Calculated properties

At the r²SCAN level, Ti2Ni7 (P-31m) shows a net magnetic moment of 0.56 μB per formula unit.
At the GGA-PBE level, FeCu4 (R-3m) (remark: other calculations of this phase find no net moment) shows a net magnetic moment of 2.56 μB per formula unit.
At the r²SCAN level, HgWO4 (P2/c) shows a net magnetic moment of 0.00 μB per formula unit.
According to r2SCAN+U, Ba2NdFeO6 (Fm-3m) (remark: 4f moments left out) has a net magnetic moment of 0.00 μB per formula unit.
At the GGA-PBEsol level, Ba4IrPb12 (Im-3m) shows a net magnetic moment of 0.00 μB per formula unit.
At the r²SCAN level, SrCoAl4 (Cmcm) shows a net magnetic moment of 0.00 μB per formula unit.
At the r2SCAN+rVV10 level, SrTiCl6 (P4_2/m) shows a net magnetic moment of 0.00 μB per formula unit.
At the r²SCAN level, TiCoZn2 (Pmmn) shows a net magnetic moment of 0.00 μB per formula unit.
According to r²SCAN, TiGaGe (I41/amd) has a net magnetic moment of 0.00 μB per formula unit.
At the r²SCAN level, MnNi6Al (P4/mmm) shows a net magnetic moment of 6.44 μB per formula unit.
According to r²SCAN, Cd3MnSe4 (R3m) (remark: not the ground state) has a net magnetic moment of 5.00 μB per formula unit.
According to r²SCAN, Sr3Fe2SnS9 (P-3m1) (remark: another spin order may be lower) has a net magnetic moment of 7.54 μB per formula unit.
At the r²SCAN level, RbLaNiO3 (C2/m) shows a net magnetic moment of 0.00 μB per formula unit.
According to GGA-PBEsol, Heusler ScCu2Ga (Fm-3m) has a net magnetic moment of 0.00 μB per formula unit.
According to LDA+U, Ce2O2Se (P-3m1) (remark: other calculations of this phase find no net moment) has a net magnetic moment of 2.0 μB per formula unit.
According to vdW-DF-cx, Hf8TaTe7Se32 (C2/m) (remark: the magnetic order is undecided) has a net magnetic moment of 0.98 μB per formula unit.